DFT results

In2Al4As5Sb [P3m1] / SOGGA / unit cell volume (12 atoms) 304.9 Å³
In5GaAs2PSb3 [Pm] / PBEsol / unit cell volume 358.3 Å³ / number of atoms in the cell 12
scandium hafnium nitride (Sc2HfN3) [Immm] / r2SCAN+SOC / unit-cell volume 136.8 Å³ / number of atoms in the cell 12
palladium selenide (Pd3Se4) [C2/m] / SevenNet-0 (machine-learned potential) / unit cell volume 275.6 Å³ / number of atoms in the cell 14 / volume per atom 19.68 Å³
AsSb3SeTe5 [Cm] / PBE+D3(BJ) / unit cell volume (20 atoms) 581.1 Å³
In-Au-Cu-Sn compound InAuCuSn [P3m1] / MACE-MPA-0 (machine-learned potential) / unit cell volume (Z = 1) 85.27 Å³
Sn4GeC3 [P-43m] / PET-MAD-S 1.6 (machine-learned potential) / cell volume V 150.6 Å³ / number of atoms in the cell 8
K-Pt-Tl compound KPtTl [F-43m] / r²SCAN / cell volume V (Z = 16) 1506 Å³ / volume per atom 31.37 Å³
rutile stannic oxide [P42/mnm] / PBEsol / cell volume 72.69 Å³ / number of formula units Z 2
Ga4SiO8 [C2/m] / r²SCAN / volume of the conventional unit cell (Z = 2) 271.7 Å³
AgGa2PSe2 [I-4m2] / r²SCAN / cell volume 278.9 Å³ / number of formula units Z 2
silver copper tantalum selenide (AgCu2TaSe4) [P-42m] / r²SCAN / volume of the unit cell (Z = 1) 199.7 Å³ / volume per atom 24.96 Å³
lead strontium oxide (Pb3SrO4) [Pm-3m] / TM / volume of the conventional unit cell 139.8 Å³ / number of atoms in the cell 8 / volume per atom 17.47 Å³
strontium zinc cadmium oxide (Sr2Zn3CdO6) [C2] / PBEsol / cell volume V 308.4 Å³ / number of atoms in the cell 24
AuGaTe2 [R3m] / PBEsol / unit cell volume (hexagonal axes) 361.8 Å³ / number of formula units Z 3
K3AuTe2 [R-3c] / r2SCAN+rVV10 / unit cell volume (hexagonal axes, 36 atoms) 1450 Å³
SrTiO2(TeO3) [P-1] / r²SCAN / cell volume V (Z = 2) 237.6 Å³
praseodymium platinum oxide (Pr2PtO4) [Cmce] / r²SCAN / unit cell volume 418.0 Å³ / number of formula units Z 4
Mo-Ag compound Mo3Ag [Cmmm] / r2SCAN+rVV10 / cell volume (Z = 2) 126.7 Å³ / volume per atom 15.84 Å³
K-Au-Bi compound K2AuBi [Cmcm] / r²SCAN / cell volume V (Z = 4) 569.2 Å³
copper gallium ditelluride (CuGaTe2) [Cm] / PET-OMAD-S (machine-learned potential) / volume of the unit cell (Z = 2) 216.9 Å³
Ir-Pt-Cu compound Ir2Pt2Cu3 [P-1] / r2SCAN+rVV10 / volume of the unit cell (Z = 1) 93.91 Å³ / volume per atom 13.42 Å³
B2 LiAg / PET-OMAD-S (machine-learned potential) / cell volume V 30.00 Å³ / number of formula units Z 1 / volume per atom 15.00 Å³
Ta-W compound Ta4W3 [Cm] / r²SCAN / unit cell volume 238.0 Å³ / number of formula units Z 2 / volume per atom 17.00 Å³
barium rhodium arsenide (BaRh3As2) [C2/m] / r²SCAN / unit-cell volume 476.9 Å³ / number of formula units Z 4
KCo2P2 [I4/mmm] / r²SCAN / conventional cell volume (Z = 2) 174.4 Å³
simple cubic elemental antimony / r²SCAN / volume of the unit cell 29.62 Å³ / number of atoms in the cell 1
SrLaCu2P2 [P-3m1] / SOGGA / unit cell volume 117.1 Å³ / number of formula units Z 1
zinc tin oxide (ZnSnO2) [Imma] / HSE06+D3 / volume of the unit cell (Z = 4) 270.7 Å³
rock-salt tin antimonide [Fm-3m] / PBEsol / volume of the conventional unit cell 225.8 Å³ / number of formula units Z 4
potassium yttrium vanadium oxide (KYVO4) [Pbcm] / PBE+U / unit cell volume 383.6 Å³ / number of formula units Z 4 / volume per atom 13.70 Å³
manganese scandium nitride (MnSc3N4) [Pm-3m] / r²SCAN / conventional cell volume (Z = 1) 87.36 Å³ / volume per atom 10.92 Å³